DFT results

sulvanite copper niobium sulfide by r²SCAN+rVV10 → total spin moment per formula unit 0.00 μB
BeGa2O4 (space group I-42d) by HSEsol → total spin moment per formula unit 0.00 μB
Bi1 La2 O5 (space group No. 14) by HSE06 → total spin moment per formula unit 0.00 μB
In1 Ir1 Pa1 (space group No. 189) by r²SCAN → total spin moment per formula unit 0.00 μB
Co6 Ge2 Mn3 Si1 (space group No. 71) by r²SCAN → total spin moment per formula unit 15.01 μB
beta-pyrochlore RbOs$_{2}$O$_{6}$ by r²SCAN+D4 (remark: in its own antiferromagnetic order) → total spin moment per formula unit 0.00 μB
PtCo3Al4 (space group Im-3m) by rVV10 (remark: another spin order may be lower) → total spin moment per formula unit 1.45 μB
Th2COF2 (space group P2/m) by r²SCAN+rVV10 → total spin moment per formula unit 0.00 μB
YCuSi (space group I41md) by r²SCAN → total spin moment per formula unit 0.00 μB
Cs$_{2}$S$_{2}$ (dicesium disulfide) (space group No. 71) by r²SCAN+rVV10 → total spin moment per formula unit 0.00 μB
Ti8C7N (space group P4332) by r²SCAN → total spin moment per formula unit 0.00 μB
TlCdI$_{3}$ (thallium cadmium triiodide) (space group No. 161) by r²SCAN+rVV10 → total spin moment per formula unit 0.00 μB
CaBe2P2 (space group P-3m1) by r²SCAN+rVV10 → total spin moment per formula unit 0.00 μB
Be1 Cu2 Sn1 Te4 (space group No. 82) by r²SCAN+rVV10 → total spin moment per formula unit 0.00 μB
Cl2 Nb1 Se2 (space group No. 12) by r²SCAN → total spin moment per formula unit 0.00 μB
O6 Os1 Sc1 Sr1 (space group No. 149) by r²SCAN → total spin moment per formula unit 1.00 μB
MnCuFeGe3 (space group Imma) by SOGGA (remark: another spin order may be lower) → total spin moment per formula unit 2.58 μB
Ir1 Ru2 (space group No. 63) by r²SCAN+rVV10 → total spin moment per formula unit 0.00 μB
Lu4 O11 P2 (space group No. 1) by PBE → total spin moment per formula unit 0.00 μB
Li$_{2}$FeSiO$_{4}$ (lithium iron silicate) (space group No. 38) by MS2 → total spin moment per formula unit 0.00 μB
YMn2ScO6 (space group P31m) by r²SCAN (remark: the magnetic order is undecided) → total spin moment per formula unit 2.67 μB
MgTi (space group Cmme) by r²SCAN → total spin moment per formula unit 0.00 μB
TiRuO4 (space group Cmmm) by r²SCAN → total spin moment per formula unit 0.00 μB
Co2 Na7 O6 (space group No. 15) by HSEsol → total spin moment per formula unit 1.00 μB